First-principles data

1. K₃Br₂ClF₆ (space group C2/m, no. 12): PBEsol unit cell volume 566.4 Å³, number of formula units Z 2
2. PtSnS₂Se₂ (space group Imm2, no. 44): r²SCAN unit cell volume 572.7 Å³, number of formula units Z 4
3. PtIrGe (space group F-43m): PET-OMat-S (machine-learned potential) cell volume V 197.3 Å³, number of formula units Z 4
4. Ga₂CuAgTeSe₃ (space group P1, no. 1): PBEsol unit-cell volume (8 atoms) 193.0 Å³
5. Mg₆Ca₃SrBa₂ (space group C2/m, no. 12): SevenNet-0 (machine-learned potential) cell volume 853.2 Å³, number of formula units Z 2, volume per atom 35.55 Å³
6. CoBO₃ (space group Ama2, no. 40): r²SCAN cell volume 171.2 Å³, number of atoms in the cell 20, volume per atom 8.560 Å³
7. Pu₂Br₂Cl₃ (space group C2/m, no. 12): r2SCAN+rVV10 unit cell volume (14 atoms) 354.9 Å³, volume per atom 25.35 Å³
8. InPd₈ (space group I4/mmm, no. 139): PBEsol cell volume 269.9 Å³, number of formula units Z 2
9. Ti3Ni20B6 (space group Fm-3m): r²SCAN unit cell volume 1134 Å³, number of formula units Z 4, volume per atom 9.780 Å³
10. MgCu₂GeTe₄ (space group I4̄, no. 82): HSE06 unit cell volume 459.5 Å³, number of atoms in the cell 16, volume per atom 28.72 Å³
11. Al₂ScLaO₆ (space group Fm3̄m, no. 225): PET-OMat-S (machine-learned potential) conventional cell volume (40 atoms) 416.7 Å³, volume per atom 10.42 Å³
12. RbKCdO2 (space group I4mm): MACE-MPA-0 (machine-learned potential) unit cell volume 245.5 Å³, number of atoms in the cell 10, volume per atom 24.55 Å³
13. KBF₂O₂H₂ (space group Fdd2, no. 43): r2SCAN+rVV10 volume of the unit cell 708.5 Å³, number of formula units Z 8
14. ReLi₃O₄ (space group Imm2, no. 44): PBEsol conventional cell volume (16 atoms) 187.8 Å³
15. Ni (space group Fm-3m): optB86b-vdW volume of the conventional unit cell 42.41 Å³, number of atoms in the cell 4
16. CuDy₂RbS₄ (space group Cmcm, no. 63): r2SCAN+rVV10 cell volume V 733.1 Å³, number of atoms in the cell 32
17. SnAl₂SrO₆ (space group R32, no. 155): rigid-ion Morse (force field) conventional cell volume (hexagonal axes) 315.4 Å³, number of atoms in the cell 30
18. CrLiSiO₄ (space group Imma, no. 74): r2SCAN+U unit cell volume (28 atoms) 256.8 Å³
19. Cr₂V₅Ta (space group I4/mmm, no. 139): HSE06 unit cell volume (16 atoms) 212.0 Å³
20. Al₃Mn₂RhHf₃ (space group P6̄2m, no. 189): r²SCAN cell volume (Z = 1) 151.4 Å³
21. TiPdPb (space group F-43m): r2SCAN+rVV10 volume of the unit cell (12 atoms) 243.5 Å³
22. Ge₇C (space group P4̄3m, no. 215): GFN1-xTB (tight binding) unit-cell volume (Z = 1) 170.1 Å³
23. Mo2RhPt (space group Pmmm): PET-OMat-S (machine-learned potential) unit cell volume 60.22 Å³, number of formula units Z 1
24. Mg₃La₂N₄ (space group P3̄m1, no. 164): r²SCAN unit cell volume 279.7 Å³, number of atoms in the cell 18